Computed values

According to r2SCAN+rVV10, In(110) on top of Mn3Ga(100) has an interface separation energy of 1.81 J m-2, a shortest distance across the interface of 2.72 Å and a work function of In minus that of Mn3Ga of -0.447 eV.

According to r2SCAN+rVV10, InGaP2(100) [zincblende (110)] on top of CuGaSe2(110) has an interface separation work (W_sep) of 1.49 J m-2, a minimum film–substrate interatomic distance of 2.21 Å and a potential step due to the interface dipole of 0.07 eV.

At the r2SCAN+rVV10 level, Pm-3m LaMg(100) on P-3m1 SrMg2Sb2(0001) (remark: this method failed a lab check: work of separation) shows an interface separation energy of 1.32 J m-2.

At the r2SCAN+rVV10 level, KHgF3(110) on top of InAs(110) shows an interface separation energy of 1.35 J m-2, a shortest distance across the interface of 2.04 Å and an interfacial dipole shift of 1.37 eV.

According to r2SCAN+rVV10, HgCdTe2(100) [zincblende (110)] on top of CuInSe2(110) has an interface separation energy of 0.35 J m-2, a shortest distance across the interface of 2.74 Å and an interfacial dipole shift of -0.43 eV.

According to r2SCAN+rVV10, Bi(0001) on top of cubic ZnS(110), lattice match 2 (remark: this method failed a lab check: work of separation) has an interface separation energy of 0.331 J m-2.

According to r2SCAN+rVV10, I41/amd Mo2N(100) on P63mc ZnS(10-10) [4H polytype] (remark: this method failed a lab check: work of separation) has an interface separation energy of 1.17 J m-2.

At the r2SCAN+rVV10 level, HfS2(0001) on top of ThSiO4(100) shows an interface separation energy of 0.412 J m-2, a shortest distance across the interface of 2.91 Å and an interfacial dipole shift of -0.287 eV.

At the r2SCAN+rVV10 level, Pnma GeSe(100) on P21/m TiS3(001) shows an interface separation energy of 0.35 J m-2, a shortest distance across the interface of 3.30 Å and an interfacial dipole shift of -0.32 eV.

At the r2SCAN+rVV10 level, CdP2(100) on top of CaTiO3(010) shows an interface separation energy of 0.82 J m-2, a shortest distance across the interface of 2.23 Å and an interfacial dipole shift of 1.65 eV.

At the r2SCAN+rVV10 level, GaP(110) on top of SiC2N4(110) shows an interface separation energy of 0.248 J m-2, a shortest distance across the interface of 1.81 Å and an interfacial dipole shift of 0.347 eV.

At the r2SCAN+rVV10 level, ScSb(100) on top of AuSn4(010) shows an interface separation energy of 0.65 J m-2, a shortest distance across the interface of 2.90 Å and a work function of ScSb minus that of AuSn4 of -0.04 eV.